DFT results

Within r²SCAN+rVV10, orthorhombic Br5SrTl3 [P2_12_12_1, no. 19] is found to have a magnetic moment of 0.00 μB/formula unit.